First-principles data

- Ag2In (P63/mmc): PET-OMat-S (machine-learned potential) unit cell volume (Z = 2) 118.9 Å³
- cristobalite-type germanium dioxide (P41212, no. 92): PBEsol (remark: doubtful) unit cell volume (12 atoms) 178.2 Å³, volume per atom 14.85 Å³
- Ge5SiC2 (R3m): HSE06 unit cell volume (hexagonal axes, 24 atoms) 401.4 Å³
- monoclinic PtPdSi2 (P21/m, no. 11): LDA unit cell volume 116.6 Å³, number of formula units Z 2, volume per atom 14.57 Å³
- monoclinic AuTaO4 (P2/c, no. 13): PBE unit cell volume 155.2 Å³, number of formula units Z 2, volume per atom 12.94 Å³
- tetragonal ScPt2Sn (I4/mmm, no. 139): AM05 unit cell volume 138.6 Å³, number of atoms in the cell 8
- cubic Na2MgTl (F-43m, no. 216): r²SCAN unit cell volume 407.4 Å³, number of formula units Z 4
- tetragonal V3PdCu (I4mm, no. 107): PET-OMat-S (machine-learned potential) unit cell volume (Z = 2) 134.8 Å³
- Ba4Hg3 (I-43d): PBE unit cell volume 1183 Å³, number of atoms in the cell 28
- tetragonal Na2TlNbO4 (I-42m, no. 121): HSE06 unit cell volume 271.2 Å³, number of atoms in the cell 16
- tetragonal Sn2GeC (P-4m2, no. 115): PBE unit cell volume (Z = 1) 90.10 Å³
- quaternary Heusler TiFeCoAl: PBEsol unit cell volume 189.0 Å³, number of formula units Z 4
- Ba5Cr5O14 (P-3m1): r²SCAN unit cell volume 340.3 Å³, number of formula units Z 1, volume per atom 14.18 Å³
- tetragonal lead scandium niobate (Pb2ScNbO6) (P4/mmm, no. 123): PBE unit cell volume 138.7 Å³, number of atoms in the cell 10
- tetragonal BaMg3La2 (P4/mmm, no. 123): PBEsol unit cell volume (6 atoms) 195.8 Å³, volume per atom 32.63 Å³
- Sr3Ga4 (Immm): HSE06 unit cell volume 411.1 Å³, number of atoms in the cell 14, volume per atom 29.36 Å³